hexagonal TaRhP [P-62m, hexagonal]; r2SCAN; 5d orbital population per Ta atom (occupied states) 4.1; EF-referenced center of mass of the occupied Ta 5d partial DOS -3.16 eV; 4d orbital population per Rh atom (occupied states) 8.2; EF-referenced center of mass of the occupied Rh 4d partial DOS -3.62 eV; 3p orbital population per P atom (occupied states) 3.5; EF-referenced center of mass of the occupied P 3p partial DOS -5.66 eV
Ho2Ni2In [P4/mbm]; r2SCAN; 5p orbital population per In atom (occupied states) 2.4; EF-referenced center of mass of the occupied In 5p partial DOS -2.41 eV
tetragonal NiTiTaO6 [P4_2nm, tetragonal]; r2SCAN+U; 3d orbital population per Ni atom (occupied states) 8.0; occupied Ni 3d band center relative to the valence band maximum -3.39 eV; 3d orbital population per Ti atom (occupied states) 1.8; occupied Ti 3d band center relative to the valence band maximum -3.52 eV; 5d orbital population per Ta atom (occupied states) 2.3; occupied Ta 5d band center relative to the valence band maximum -4.10 eV
orthorhombic Sc4SnGeN [Cmcm, orthorhombic]; r2SCAN; 3d orbital population per Sc atom (occupied states) 1.7; EF-referenced center of mass of the occupied Sc 3d partial DOS -2.57 eV; 5s orbital population per Sn atom (occupied states) 1.4; EF-referenced center of mass of the occupied Sn 5s partial DOS -8.02 eV; 5p orbital population per Sn atom (occupied states) 3.4; EF-referenced center of mass of the occupied Sn 5p partial DOS -2.47 eV
tetragonal Ca5Rh2Ag [I4/mcm, tetragonal]; r2SCAN; 4d orbital population per Rh atom (occupied states) 9.0; EF-referenced center of mass of the occupied Rh 4d partial DOS -1.78 eV; 4d orbital population per Ag atom (occupied states) 9.9; EF-referenced center of mass of the occupied Ag 4d partial DOS -5.03 eV
monoclinic C13H9N5O5Zn [C2/c, monoclinic]; r2SCAN+rVV10; 3d orbital population per Zn atom (occupied states) 10; occupied Zn 3d band center relative to the valence band maximum -4.30 eV; 2p orbital population per C atom (occupied states) 2.7; occupied C 2p band center relative to the valence band maximum -5.08 eV; 2p orbital population per O atom (occupied states) 4.6; occupied O 2p band center relative to the valence band maximum -3.26 eV
Fe2Pt [C2/m]; r2SCAN; 3d orbital population per Fe atom (occupied states) 6.6; EF-referenced center of mass of the occupied Fe 3d partial DOS -3.05 eV; 5d orbital population per Pt atom (occupied states) 9.1; EF-referenced center of mass of the occupied Pt 5d partial DOS -3.89 eV
hexagonal Y6RuGa2 [P-62m, hexagonal]; r2SCAN; 4p orbital population per Ga atom (occupied states) 2.6; EF-referenced center of mass of the occupied Ga 4p partial DOS -1.38 eV
monoclinic C6H8Cl2N2Pt [P2/c, monoclinic]; r2SCAN+rVV10; 2p orbital population per N atom (occupied states) 3.8; occupied N 2p band center relative to the valence band maximum -8.18 eV; 1s orbital population per H atom (occupied states) 0.5; occupied H 1s band center relative to the valence band maximum -7.68 eV; 5d orbital population per Pt atom (occupied states) 8.5; occupied Pt 5d band center relative to the valence band maximum -2.78 eV
Ti2Nb4Al3C3 [C2/c]; r2SCAN; 2p orbital population per C atom (occupied states) 3.2; EF-referenced center of mass of the occupied C 2p partial DOS -4.26 eV
trigonal RaRuTeO6 [P312, trigonal]; r2SCAN; 2p orbital population per O atom (occupied states) 5.0; occupied O 2p band center relative to the valence band maximum -4.21 eV
tetragonal AuF [I4_1/amd, tetragonal]; r2SCAN; 5d orbital population per Au atom (occupied states) 9.5; occupied Au 5d band center relative to the valence band maximum -2.95 eV; 2p orbital population per F atom (occupied states) 5.6; occupied F 2p band center relative to the valence band maximum -5.35 eV
Hf2GaAs3 [P-4m2]; r2SCAN; 5d orbital population per Hf atom (occupied states) 3.1; EF-referenced center of mass of the occupied Hf 5d partial DOS -2.82 eV; 4s orbital population per Ga atom (occupied states) 1.1; EF-referenced center of mass of the occupied Ga 4s partial DOS -6.57 eV; 4p orbital population per Ga atom (occupied states) 2.1; 4s orbital population per As atom (occupied states) 1.5
monoclinic Pd6Ag3Ga [P2_1/m, monoclinic]; r2SCAN; 4d orbital population per Pd atom (occupied states) 9.4; EF-referenced center of mass of the occupied Pd 4d partial DOS -2.33 eV; 4d orbital population per Ag atom (occupied states) 9.8; EF-referenced center of mass of the occupied Ag 4d partial DOS -4.24 eV; 4s orbital population per Ga atom (occupied states) 1.1; EF-referenced center of mass of the occupied Ga 4s partial DOS -6.98 eV
tetragonal Ti2WGe2 [P4/mbm, tetragonal]; r2SCAN; 4p orbital population per Ge atom (occupied states) 3.0; EF-referenced center of mass of the occupied Ge 4p partial DOS -4.02 eV
monoclinic CaSeBr [C2/m, monoclinic]; r2SCAN+rVV10; 4p orbital population per Se atom (occupied states) 4.7; occupied Se 4p band center relative to the valence band maximum -2.34 eV; 4p orbital population per Br atom (occupied states) 5.7; occupied Br 4p band center relative to the valence band maximum -3.16 eV
orthorhombic Sb5O6(PO4) [P2_12_12_1, orthorhombic]; r2SCAN; 5s orbital population per Sb atom (occupied states) 1.6; occupied Sb 5s band center relative to the valence band maximum -5.85 eV; 5p orbital population per Sb atom (occupied states) 1.5; occupied Sb 5p band center relative to the valence band maximum -3.56 eV; 3p orbital population per P atom (occupied states) 1.1; occupied P 3p band center relative to the valence band maximum -5.31 eV
trigonal AcGaWO6 [P312, trigonal]; r2SCAN; 4s orbital population per Ga atom (occupied states) 0.5; occupied Ga 4s band center relative to the valence band maximum -5.27 eV; 4p orbital population per Ga atom (occupied states) 0.7; occupied Ga 4p band center relative to the valence band maximum -3.60 eV; 6d orbital population per Ac atom (occupied states) 0.9; occupied Ac 6d band center relative to the valence band maximum -2.65 eV
hexagonal Mn2Au3Al3 [P6_3/mcm, hexagonal]; r2SCAN; 3d orbital population per Mn atom (occupied states) 5.6; EF-referenced center of mass of the occupied Mn 3d partial DOS -3.26 eV; 5d orbital population per Au atom (occupied states) 9.6; EF-referenced center of mass of the occupied Au 5d partial DOS -5.88 eV; 3p orbital population per Al atom (occupied states) 2.4; EF-referenced center of mass of the occupied Al 3p partial DOS -3.79 eV
monoclinic ScZrFeSi2 [C2/m, monoclinic]; r2SCAN; 3p orbital population per Si atom (occupied states) 3.1; EF-referenced center of mass of the occupied Si 3p partial DOS -3.21 eV
tetragonal Zr4TiAg [P4/mmm, tetragonal]; r2SCAN; 4d orbital population per Zr atom (occupied states) 3.1; EF-referenced center of mass of the occupied Zr 4d partial DOS -1.32 eV; 3d orbital population per Ti atom (occupied states) 2.9; EF-referenced center of mass of the occupied Ti 3d partial DOS -0.96 eV; 4d orbital population per Ag atom (occupied states) 9.7; EF-referenced center of mass of the occupied Ag 4d partial DOS -5.33 eV
rhombohedral FrK2Cu3As2 [R-3m, rhombohedral]; r2SCAN+rVV10; 3p orbital population per K atom (occupied states) 6.0; occupied K 3p band center relative to the valence band maximum -14.55 eV; 3d orbital population per Cu atom (occupied states) 9.8; occupied Cu 3d band center relative to the valence band maximum -1.96 eV; 4s orbital population per As atom (occupied states) 1.7; occupied As 4s band center relative to the valence band maximum -10.21 eV
Y3Rh9B2As [P-3m1]; r2SCAN; 4s orbital population per As atom (occupied states) 1.4; EF-referenced center of mass of the occupied As 4s partial DOS -13.04 eV; 4p orbital population per As atom (occupied states) 3.3; EF-referenced center of mass of the occupied As 4p partial DOS -5.30 eV
orthorhombic BaLa2CrO5 [Immm, orthorhombic]; r2SCAN+U; 3d orbital population per Cr atom (occupied states) 4.4; occupied Cr 3d band center relative to the valence band maximum -2.27 eV; 2p orbital population per O atom (occupied states) 4.9; occupied O 2p band center relative to the valence band maximum -4.45 eV
tetragonal CrNi9Al2 [P4/mmm, tetragonal]; r2SCAN; 3d orbital population per Cr atom (occupied states) 5.1; EF-referenced center of mass of the occupied Cr 3d partial DOS -2.59 eV; 3d orbital population per Ni atom (occupied states) 8.8; EF-referenced center of mass of the occupied Ni 3d partial DOS -2.12 eV; 3p orbital population per Al atom (occupied states) 2.4; EF-referenced center of mass of the occupied Al 3p partial DOS -4.40 eV
BaAu2F12 [P1]; r2SCAN+rVV10; 5p orbital population per Ba atom (occupied states) 6.0; occupied Ba 5p band center relative to the valence band maximum -9.53 eV; 5d orbital population per Au atom (occupied states) 7.9; occupied Au 5d band center relative to the valence band maximum -5.22 eV; 2p orbital population per F atom (occupied states) 5.5; occupied F 2p band center relative to the valence band maximum -2.33 eV
tetragonal ScNbSb [I4/mmm, tetragonal]; r2SCAN; 5p orbital population per Sb atom (occupied states) 3.8; EF-referenced center of mass of the occupied Sb 5p partial DOS -3.59 eV
hexagonal Y5Ge3O [P6_3/mcm, hexagonal]; r2SCAN; 2p orbital population per O atom (occupied states) 4.9; EF-referenced center of mass of the occupied O 2p partial DOS -5.53 eV
orthorhombic InTaTeO5(TeO3) [Pca2_1, orthorhombic]; r2SCAN; 5s orbital population per In atom (occupied states) 0.5; occupied In 5s band center relative to the valence band maximum -5.97 eV; 5p orbital population per In atom (occupied states) 0.7; occupied In 5p band center relative to the valence band maximum -4.36 eV; 5d orbital population per Ta atom (occupied states) 2.3; occupied Ta 5d band center relative to the valence band maximum -4.02 eV
orthorhombic Fe6SiB2 [Immm, orthorhombic]; r2SCAN; 3d orbital population per Fe atom (occupied states) 6.8; EF-referenced center of mass of the occupied Fe 3d partial DOS -2.89 eV; 3p orbital population per Si atom (occupied states) 3.1; EF-referenced center of mass of the occupied Si 3p partial DOS -4.92 eV; 2p orbital population per B atom (occupied states) 2.8; EF-referenced center of mass of the occupied B 2p partial DOS -5.09 eV
C14H14Cl4O [P-1]; r2SCAN+rVV10; 3p orbital population per Cl atom (occupied states) 5.1; occupied Cl 3p band center relative to the valence band maximum -2.58 eV
La2Ir5Ge4 [Fmmm]; r2SCAN; 5d orbital population per La atom (occupied states) 2.0; EF-referenced center of mass of the occupied La 5d partial DOS -3.07 eV; 4f orbital population per La atom (occupied states) 0.2; EF-referenced center of mass of the occupied La 4f partial DOS -2.15 eV; 5d orbital population per Ir atom (occupied states) 8.1; EF-referenced center of mass of the occupied Ir 5d partial DOS -3.18 eV